Simulation summary

r2SCAN+rVV10 shifted to the HSE06 gap predicts that Nb4OTe9I4 in No. 15 has a calculated E_onset − Eg of 0.35 eV, a photon energy hν at the 10 per micron onset of direct absorption of 2.01 eV, a direct optical absorption coefficient α at λ = 589 nm of 14 per μm and a η_max of an ideal 0.5 μm thick solar cell (direct transitions only) of 23.1 %.
r2SCAN+rVV10 shifted to the HSE06 gap predicts that MgAs2Se4 in R-3m has a calculated E_onset − Eg of 0.35 eV, a photon energy hν at the 10 per micron onset of direct absorption of 1.79 eV, a direct optical absorption coefficient α at λ = 589 nm of 30 per μm and a η_max of an ideal 0.5 μm thick solar cell (direct transitions only) of 25.0 %.
r2SCAN shifted to the HSE06 gap+SOC gives PbN2I2 in No. 12 a calculated E_onset − Eg of 0.19 eV, a photon energy hν at the 10 per micron onset of direct absorption of 2.70 eV, a direct optical absorption coefficient α at λ = 589 nm of 0.00 per μm and a η_max of an ideal 0.5 μm thick solar cell (direct transitions only) of 9.0 %.
r2SCAN+rVV10 shifted to the HSE06 gap gives RbAgPtCl6 in No. 149 a calculated E_onset − Eg of 0.06 eV, a photon energy hν at the 10 per micron onset of direct absorption of 2.83 eV, a direct optical absorption coefficient α at λ = 589 nm of 0.00 per μm and a η_max of an ideal 0.5 μm thick solar cell (direct transitions only) of 5.1 %.
r2SCAN+rVV10 shifted to the HSE06 gap gives C15H10O2 in No. 2 a calculated E_onset − Eg of 0.02 eV, a photon energy hν at the 10 per micron onset of direct absorption of 2.79 eV, a direct optical absorption coefficient α at λ = 589 nm of 0.00 per μm and a η_max of an ideal 0.5 μm thick solar cell (direct transitions only) of 7.6 %.
r2SCAN+rVV10 shifted to the HSE06 gap predicts that EuLu2Se4 in No. 62 has a calculated E_onset − Eg of 0.00 eV, a photon energy hν at the 10 per micron onset of direct absorption of 4.44 eV, a direct optical absorption coefficient α at λ = 589 nm of 6.5 per μm and a η_max of an ideal 0.5 μm thick solar cell (direct transitions only) of 28.1 %.
r2SCAN+rVV10 shifted to the HSE06 gap gives Rb3SmHo2Te6 in No. 12 (remark: 4f levels left out) a calculated E_onset − Eg of 0.92 eV, a photon energy hν at the 10 per micron onset of direct absorption of 2.94 eV, a direct optical absorption coefficient α at λ = 589 nm of 0.00 per μm and a η_max of an ideal 0.5 μm thick solar cell (direct transitions only) of 4.1 %.
r2SCAN+U shifted to the HSE06 gap gives CrNbF6 in No. 139 a calculated E_onset − Eg of 1.48 eV, a photon energy hν at the 10 per micron onset of direct absorption of 4.02 eV, a direct optical absorption coefficient α at λ = 589 nm of 0.00 per μm and a η_max of an ideal 0.5 μm thick solar cell (direct transitions only) of 0.5 %.
r2SCAN+rVV10 shifted to the HSE06 gap gives SrCaZnSb2 in No. 36 a calculated E_onset − Eg of 0.36 eV, a photon energy hν at the 10 per micron onset of direct absorption of 2.25 eV, a direct optical absorption coefficient α at λ = 589 nm of 5.6 per μm and a η_max of an ideal 0.5 μm thick solar cell (direct transitions only) of 13.0 %.
r2SCAN shifted to the HSE06 gap gives KAmO4 in C2/c a calculated E_onset − Eg of 0.00 eV, a photon energy hν at the 10 per micron onset of direct absorption of 1.47 eV, a direct optical absorption coefficient α at λ = 589 nm of 9.5 per μm and a η_max of an ideal 0.5 μm thick solar cell (direct transitions only) of 32.9 %.
r2SCAN shifted to the HSE06 gap gives LiBaAgS2 in No. 67 a calculated E_onset − Eg of 0.23 eV, a photon energy hν at the 10 per micron onset of direct absorption of 3.59 eV, a direct optical absorption coefficient α at λ = 589 nm of 0.00 per μm and a η_max of an ideal 0.5 μm thick solar cell (direct transitions only) of 11.3 %.
r2SCAN+rVV10 shifted to the HSE06 gap gives BaGaAs in P3m1 a calculated E_onset − Eg of 0.49 eV, a photon energy hν at the 10 per micron onset of direct absorption of 1.01 eV, a direct optical absorption coefficient α at λ = 589 nm of 32 per μm and a η_max of an ideal 0.5 μm thick solar cell (direct transitions only) of 9.5 %.
r2SCAN shifted to the HSE06 gap predicts that LiAgPu2Se4 in No. 10 has a calculated E_onset − Eg of 0.49 eV, a photon energy hν at the 10 per micron onset of direct absorption of 2.37 eV, a direct optical absorption coefficient α at λ = 589 nm of 0.68 per μm and a η_max of an ideal 0.5 μm thick solar cell (direct transitions only) of 15.0 %.
r2SCAN+rVV10 shifted to the HSE06 gap gives BaAg4Te3 in No. 123 a calculated E_onset − Eg of 0.27 eV, a photon energy hν at the 10 per micron onset of direct absorption of 2.14 eV, a direct optical absorption coefficient α at λ = 589 nm of 9.0 per μm and a η_max of an ideal 0.5 μm thick solar cell (direct transitions only) of 22.2 %.
r2SCAN+rVV10 shifted to the HSE06 gap predicts that FrVTe2 in No. 15 has a calculated E_onset − Eg of 0.17 eV, a photon energy hν at the 10 per micron onset of direct absorption of 1.11 eV, a direct optical absorption coefficient α at λ = 589 nm of 11 per μm and a η_max of an ideal 0.5 μm thick solar cell (direct transitions only) of 17.8 %.
r2SCAN shifted to the HSE06 gap predicts that NaV5Se8 in Cm has a calculated E_onset − Eg of 0.08 eV, a photon energy hν at the 10 per micron onset of direct absorption of 1.21 eV, a direct optical absorption coefficient α at λ = 589 nm of 28 per μm and a η_max of an ideal 0.5 μm thick solar cell (direct transitions only) of 27.3 %.